Simulation summary

According to r²SCAN, V<sub>3</sub>In<sub>2</sub>Sn<sub>5</sub> (No. 38) has a largest atom-resolved magnetic moment of 1.70 Bohr magnetons, a μ_0M_s of 0.00 T and a spin polarization ratio at the Fermi energy (absolute value) of 3 %. At the r²SCAN level, Lu<sub>2</sub>N (No. 194) (remark: the magnetic order is undecided) shows a largest atom-resolved magnetic moment of 0.02 Bohr magnetons, a μ_0M_s of 0.03 T and a spin polarization ratio at the Fermi energy (absolute value) of 2 %. According to r²SCAN, Mn<sub>12</sub>Ge<sub>5</sub> (No. 155) (remark: the magnetic order is undecided) has a largest atom-resolved magnetic moment of 3.72 Bohr magnetons, a μ_0M_s of 0.65 T, a spin polarization ratio at the Fermi energy (absolute value) of 19 % and an energetic preference for ferromagnetism over the lowest-lying alternative ordering of -80 meV per magnetic atom. According to r²SCAN+U, KNi<sub>3</sub>SbO<sub>6</sub> (No. 12) (remark: the magnetic order is undecided) has a largest atom-resolved magnetic moment of 1.69 Bohr magnetons, a μ_0M_s of 0.18 T and an energetic preference for ferromagnetism over the lowest-lying alternative ordering of -32 meV per magnetic atom. At the r²SCAN level, CrMn2Pd (P4/mmm) shows a largest atom-resolved magnetic moment of 3.81 Bohr magnetons, a μ_0M_s of 0.81 T, a spin polarization ratio at the Fermi energy (absolute value) of 40 % and an energetic preference for ferromagnetism over the lowest-lying alternative ordering of -539 meV per magnetic atom. According to r²SCAN+U, MnGeO4 (I41md) has a largest atom-resolved magnetic moment of 2.58 Bohr magnetons, a μ_0M_s of 0.00 T and an energetic preference for ferromagnetism over the lowest-lying alternative ordering of -14 meV per magnetic atom. At the r²SCAN+U level, iron(II) molybdate (FeMoO4) (I4_1md, #109) shows a largest atom-resolved magnetic moment of 3.98 Bohr magnetons, a μ_0M_s of 0.00 T and an energetic preference for ferromagnetism over the lowest-lying alternative ordering of -105 meV per magnetic atom. According to HSE06, BaSr<sub>2</sub>Tc<sub>3</sub>O<sub>9</sub> (No. 194) has a largest atom-resolved magnetic moment of 1.57 Bohr magnetons and a μ_0M_s of 0.00 T.